Computed values

| Formula | Space group | Functional | Remark | Result |
|---|---|---|---|---|
| Ge$_{4}$Mg$_{2}$S$_{2}$Se$_{3}$Te | Cm, monoclinic | PET-OMAD-S (machine-learned potential) | - | unit cell volume 511.4 Å³; number of formula units Z 2 |
| potassium hexafluorostannate (K$_{2}$SnF$_{6}$) | P$\bar{3}$m1, trigonal | r2SCAN meta-GGA | - | cell volume V (9 atoms) 136.6 Å³ |
| SSe$_{3}$W$_{2}$ | P$\bar{3}$m1, trigonal | GFN1-xTB (tight binding) | - | cell volume 220.5 Å³; number of atoms in the cell 12; volume per atom 18.38 Å³ |
| C28H20N2O2S2 | P21/c | r2SCAN+D3(BJ) | - | volume of the conventional unit cell (108 atoms) 1057 Å³; volume per atom 9.788 Å³ |
| AgBiSn | P4/nmm, tetragonal | r2SCAN meta-GGA | - | unit cell volume (Z = 2) 164.0 Å³ |
| lutetium tantalate (LuTaO$_{4}$) | I$\bar{4}$m2, tetragonal | MACE-MPA-0+D3(BJ) (machine-learned potential) | - | volume of the conventional unit cell 171.1 Å³; number of atoms in the cell 12 |
| AgHgI$_{2}$ | P3m1, trigonal | PET-OMAD-S (machine-learned potential) | - | volume of the conventional unit cell 153.6 Å³; number of atoms in the cell 4 |
| InAl2PAs2 | Imm2 | GGA-PBE | - | unit cell volume (Z = 2) 292.9 Å³; volume per atom 24.41 Å³ |
| NaO$_{6}$ScSn$_{2}$ | C2/m, monoclinic | MACE-MPA-0 (machine-learned potential) | - | conventional cell volume 294.7 Å³; number of atoms in the cell 20; volume per atom 14.74 Å³ |
| KO$_{2}$Tl | P$\bar{3}$m1, trigonal | SevenNet-0 (machine-learned potential) | - | unit cell volume 66.40 Å³; number of formula units Z 1 |
| FrLiTe | P4/nmm, tetragonal | GGA-PBEsol | - | unit cell volume 209.1 Å³; number of atoms in the cell 6 |
| Hf2Pt2AlSb | I-42d | PET-OMat-S (machine-learned potential) | - | cell volume V 497.5 Å³; number of atoms in the cell 24 |
| As$_{7}$BiS$_{12}$ | Pm, monoclinic | rVV10 | - | unit cell volume (20 atoms) 463.9 Å³ |
| Al$_{2}$NiS$_{4}$ | C2/m, monoclinic | PET-OMat-S (machine-learned potential) | not the ground state | cell volume V 234.5 Å³; number of atoms in the cell 14 |
| MoNaO$_{8}$S$_{2}$ | P$\bar{3}$, trigonal | r2SCAN+U | - | unit-cell volume 153.2 Å³; number of formula units Z 1 |
| Al$_{2}$B$_{3}$InN$_{6}$ | Cm, monoclinic | GGA-PBEsol | - | volume of the conventional unit cell (24 atoms) 209.5 Å³ |
| LiNbO3-type zinc metatitanate | - | rigid-ion Morse (force field) | - | conventional cell volume (hexagonal axes) 303.4 Å³; number of atoms in the cell 30 |
| K2BeO2 | P21/c | r2SCAN meta-GGA | - | cell volume (Z = 4) 317.8 Å³; volume per atom 15.89 Å³ |
| Ca$_{4}$SeSr$_{2}$Te$_{5}$ | C2/m, monoclinic | HSE06 hybrid DFT | - | unit cell volume (Z = 2) 792.9 Å³ |
| Zr4AlBi2N2 | P63/mmc | r2SCAN meta-GGA | - | unit cell volume (Z = 2) 353.3 Å³ |
| CuAlTe2 | I-42d | HSE06+D3 | - | unit cell volume 420.6 Å³; number of atoms in the cell 16 |
| Be$_{2}$F$_{6}$Mn | I$\bar{4}$2m, tetragonal | r2SCAN+U | - | cell volume V (Z = 4) 770.4 Å³; volume per atom 21.40 Å³ |
| AgBiK$_{2}$ | P6$_{3}$/mmc, hexagonal | r2SCAN+rVV10 | - | conventional cell volume 268.0 Å³; number of formula units Z 2 |
| GeSbTaTi$_{5}$ | Pmm2, orthorhombic | r2SCAN meta-GGA | - | unit cell volume (Z = 1) 137.1 Å³ |